First-principles data

r²SCAN+rVV10 run on Na₂AgSb in #63 finished: total spin moment = 0.00 μB per formula unit
r2SCAN run on Sr2NiTeO6 in P-1 finished: total spin moment = 0.00 μB per formula unit
r2SCAN run on Sc3CS2 in C2/m finished: total spin moment = 0.00 μB per formula unit
PBE run on CoAgAl2 in P4/mmm (remark: other calculations of this phase find no net moment) finished: total spin moment = 0.54 μB per formula unit